| formula | symmetry | method | remark | result |
|---|---|---|---|---|
| MgTl2Cl4 | C2/m | DFT-r2SCAN | - | cell volume 374.3 Å³; number of formula units Z 2; volume per atom 26.73 Å³ |
| PdCuCd₂ | #225 | DFT-PBEsol | - | unit cell volume (16 atoms) 256.3 Å³; volume per atom 16.02 Å³ |
| PmAlO3 | R-3c | DFT-r2SCAN | - | cell volume V (hexagonal axes) 314.7 Å³; number of atoms in the cell 30; volume per atom 10.49 Å³ |
| Au₇Mn₂ | #162 | DFT-PBEsol | not the ground state | unit cell volume (9 atoms) 148.6 Å³; volume per atom 16.51 Å³ |